rhombohedral CdZnSe2 [R3m], conduction electrons
functional: r²SCAN + spin-orbit coupling
Seebeck coefficient at 300 K (doping 1e+18 per cm³): -218 μV/K
Seebeck coefficient at 300 K (doping 1e+19 per cm³): -74 μV/K